Simulation summary

Compound  Symmetry  Method  Cell volume V [Å³]  Number of formula units Z
Li2AlF5  No. 2  r²SCAN  222.7  3